{"formula": "Mg3Nb2O8", "sg": "Cmce", "case": "electrons", "xc": "r2SCAN + SOC", "maximum S²σ/τ at 300 K [×10¹⁰ W/(m K² s)]": 8.0, "maximum S²σ/τ at 600 K [×10¹⁰ W/(m K² s)]": 12, "maximum S²σ/τ at 900 K [×10¹⁰ W/(m K² s)]": 12}
{"formula": "C8H8BF2LiN2O4", "sg": "P21/m", "case": "hole carriers", "xc": "HSE06 + SOC", "remark": "The holes are so heavy that they may hop rather than move in bands, which the calculation assumes", "maximum S²σ/τ at 300 K [×10¹⁰ W/(m K² s)]": 2.6, "maximum S²σ/τ at 600 K [×10¹⁰ W/(m K² s)]": 1.6, "maximum S²σ/τ at 900 K [×10¹⁰ W/(m K² s)]": 1.2}
{"formula": "LaBS3", "sg": "Pna21", "case": "hole carriers", "xc": "r2SCAN + SOC", "maximum S²σ/τ at 300 K [×10¹⁰ W/(m K² s)]": 15, "maximum S²σ/τ at 600 K [×10¹⁰ W/(m K² s)]": 22, "maximum S²σ/τ at 900 K [×10¹⁰ W/(m K² s)]": 24}
{"formula": "AgV3O8", "sg": "P21/m", "case": "negative charge carriers (e⁻)", "xc": "HSE06 + SOC", "maximum S²σ/τ at 300 K [×10¹⁰ W/(m K² s)]": 13, "maximum S²σ/τ at 600 K [×10¹⁰ W/(m K² s)]": 21, "maximum S²σ/τ at 900 K [×10¹⁰ W/(m K² s)]": 25}
{"formula": "Ca4Hf4O11", "sg": "Pm", "case": "negative charge carriers (e⁻)", "xc": "HSE06 + SOC", "maximum S²σ/τ at 300 K [×10¹⁰ W/(m K² s)]": 5.3, "maximum S²σ/τ at 600 K [×10¹⁰ W/(m K² s)]": 14, "maximum S²σ/τ at 900 K [×10¹⁰ W/(m K² s)]": 23}
{"formula": "vaterite-type yttrium orthoborate", "sg": "C2/c", "case": "hole carriers", "xc": "HSE06 + SOC", "maximum S²σ/τ at 300 K [×10¹⁰ W/(m K² s)]": 17, "maximum S²σ/τ at 600 K [×10¹⁰ W/(m K² s)]": 24}
{"formula": "Sr2Ca3Sb4", "sg": "P21/c", "case": "hole carriers", "xc": "r2SCAN + SOC", "remark": "The undoped crystal's own electrons and holes change the coefficient by 10 μV/K or more up to 10¹⁸ per cm³ at 300 K, up to 10²⁰ at 600 K and up to 10²⁰ at 900 K, and the second set's often at heavier doping and lower temperature too. Those values, of which some even have their sign reversed, hang on the gap, and on giving electrons and holes the same relaxation time. r2SCAN usually makes a gap too narrow. HSE06 gives these bands a gap of 0.52 eV", "maximum S²σ/τ at 300 K [×10¹⁰ W/(m K² s)]": 8.6, "maximum S²σ/τ at 600 K [×10¹⁰ W/(m K² s)]": 21, "maximum S²σ/τ at 900 K [×10¹⁰ W/(m K² s)]": 21}
{"formula": "ScAgGe", "sg": "P-62m", "case": "hole carriers", "xc": "r2SCAN + SOC", "remark": "The undoped crystal's own electrons and holes change the coefficient by 10 μV/K or more up to 10²⁰ per cm³ at 300 K, up to 10²¹ at 600 K and up to 10²¹ at 900 K, and the second set's often at heavier doping and lower temperature too. Those values, of which some even have their sign reversed, hang on the overlap, and on giving electrons and holes the same relaxation time. r2SCAN can close a real gap. HSE06 gives these bands no gap", "maximum S²σ/τ at 300 K [×10¹⁰ W/(m K² s)]": 6.4, "maximum S²σ/τ at 600 K [×10¹⁰ W/(m K² s)]": 12, "maximum S²σ/τ at 900 K [×10¹⁰ W/(m K² s)]": 17}
{"formula": "BaGa4O7", "sg": "P63/m", "case": "negative charge carriers (e⁻)", "xc": "HSE06 + SOC", "maximum S²σ/τ at 300 K [×10¹⁰ W/(m K² s)]": 2.3, "maximum S²σ/τ at 900 K [×10¹⁰ W/(m K² s)]": 12}
{"formula": "ordered Mg0.75Hg0.25O", "sg": "Cmmm", "case": "hole carriers", "xc": "HSE06 + SOC", "maximum S²σ/τ at 300 K [×10¹⁰ W/(m K² s)]": 16, "maximum S²σ/τ at 600 K [×10¹⁰ W/(m K² s)]": 33, "maximum S²σ/τ at 900 K [×10¹⁰ W/(m K² s)]": 58}
{"formula": "rocksalt neodymium mononitride", "case": "negative charge carriers (e⁻)", "xc": "r2SCAN + SOC", "remark": "The undoped crystal's own electrons and holes change the coefficient by 10 μV/K or more up to 10¹⁸ per cm³ at 300 K, up to 10¹⁹ at 600 K and up to 10²⁰ at 900 K, and the second set's often at heavier doping and lower temperature too. Those values hang on the gap, and on giving electrons and holes the same relaxation time. r2SCAN usually makes a gap too narrow. In the DFT code and without spin-orbit coupling, HSE06 gives these bands a gap of 0.58 eV", "highest power factor normalised by the relaxation time at 900 K with a Seebeck coefficient of magnitude no less than 100 microvolts per K [×10¹⁰ W/(m K² s)]": 34}
{"formula": "CsBi2Br7", "sg": "P-1", "case": "negative charge carriers (e⁻)", "xc": "HSE06 + SOC", "maximum S²σ/τ at 300 K [×10¹⁰ W/(m K² s)]": 8.0, "maximum S²σ/τ at 600 K [×10¹⁰ W/(m K² s)]": 7.5, "maximum S²σ/τ at 900 K [×10¹⁰ W/(m K² s)]": 6.7}